{"compound": "SrZrN2", "space_group": "R-3m", "method": "LDA", "unit-cell volume (hexagonal axes) [Å³]": 167.9, "number of atoms in the cell": 12}